We ran DFT-r2SCAN on Y3ZnGa3 [C2/m] and found that its resistivity times mean free path along worst axis is 39.4 ×10⁻¹⁶ Ω m² and its spin polarisation of current is 22 %.

We ran DFT-r2SCAN on Sc3Mg2Zr3 [Immm] and found that its resistivity times mean free path along worst axis is 64.4 ×10⁻¹⁶ Ω m².